We ran r2SCAN+D3(BJ) on a two-dimensional crystal of SrBi2O4 in R-3m, rhombohedral (1 layer) and found that its energy of cleavage is 0.3 J/m2.